Computed values

| Crystal | Symmetry | Case | Functional | Remark | Result |
|---|---|---|---|---|---|
| CuWTi2 | P4/mmm, No. 123 | - | DFT (PBEsol) | - | volume 15 Å³/atom |
| Y2C electride | - | - | r²SCAN+rVV10 | - | thermal pressure at 300 K (a) 1.9 MPa/K; thermal pressure at 300 K (b) 1.9 MPa/K; thermal pressure at 300 K (c) 0.73 MPa/K |
| Al2CaS4 | Cccm, No. 66 | at 300 K | DFT (r2SCAN) | - | median speed (heat carriers along the worst direction) 2.1 km/s; median lifetime (heat carriers along the worst direction) 4.4 ps |
| CaSr2Cs3Cl9 | P-3m1, No. 164 | - | r²SCAN+rVV10 | - | energy above hull 24 meV/atom; cohesive energy 4.03 eV/atom; density 3.05 g/cm³ |
| FeCa5O6 | C2/m, No. 12 | - | r²SCAN+U | - | field gradient Vzz (Fe) 15.0 ×10²¹ V/m²; field gradient's asymmetry (Fe) 0.05 |
| Fe2PSe3 | Pm, No. 6 | - | DFT (r2SCAN) | - | states at the Fermi level per eV per atom of its element (Fe 3d) 0.13; states at the Fermi level per eV per atom of its element (P 3p) 0.041; states at the Fermi level per eV per atom of its element (Se 4p) 0.059 |
| Sn2K2S5 | C2/c, No. 15 | - | r²SCAN+rVV10 | - | field gradient Vzz (K) -1.35 ×10²¹ V/m²; field gradient's asymmetry (K) 0.70; quadrupole coupling size (K) 1.97 MHz; highest NQR line (K) 1.06 MHz; field gradient Vzz (Sn) -5.72 ×10²¹ V/m²; field gradient's asymmetry (Sn) 0.46 |
| BaGe2P2 | P42mc, No. 105 | carbon dopant on a phosphorus site | r²SCAN with HSE06 band edges | - | emission width at 300 K (electron capture at charge 0) 0.35 eV |
| β-Y2Si2O7 | - | nitrogen dopant on an oxygen site, site 2c at 0 0 0.5 | hybrid DFT (HSE06) | - | transition level above valence band (+1/0) 1.35 eV; transition level below conduction band (+1/0) 5.25 eV; transition level above valence band (0/-1) 2.78 eV; transition level below conduction band (0/-1) 3.82 eV |
| Tc2NiKO8 | C2/m, No. 12 | - | r²SCAN+U | has imaginary modes; without LO-TO splitting | top optical phonon 937 cm-1 |
| defect chalcopyrite Ga2CoS4 | - | - | DFT (r2SCAN) | - | electron density of states mass 3.8 m_e; effective density of conduction states at 300 K 1.9e+20 per cm³; distance to the next conduction band of its spin 0.05 eV; hole mass 3.4 m_e; hole density of states mass 6.3 m_e; effective density of valence states at 300 K 4e+20 per cm³ |
| MnLaO4 | I41/amd, No. 141 | - | r²SCAN + spin-orbit coupling | - | orbital moments (spins along c, Mn) -0.030 μB; orbital moments (spins along a, Mn) -0.023 μB |
| Np2ScBa3O9 | Cm, No. 8 | - | r²SCAN+U | - | electrons per atom (filled shells, Ba 5p) 5.9; band centre from the valence band top (filled shells, Ba 5p) -12.62 eV; electrons per atom (filled shells, Sc 3d) 1.2; band centre from the valence band top (filled shells, Sc 3d) -3.58 eV; electrons per atom (filled shells, Np 6d) 1.6; band centre from the valence band top (filled shells, Np 6d) -4.19 eV |
| HfTi3O8 | P-1 | interstitial Ti | hybrid DFT (HSE06) | - | transition level above valence band (+4/+3) 2.47 eV; transition level below conduction band (+4/+3) 1.59 eV; transition level above valence band (+3/+2) 3.18 eV; transition level below conduction band (+3/+2) 0.88 eV |
| AlPdLa2 | P4/mmm, No. 123 | - | DFT (r2SCAN) | - | energy of formation -0.6 eV/atom |
| GaAl2As3 | I-4m2 | - | WC | - | theoretical smallest direct gap 1.172 eV |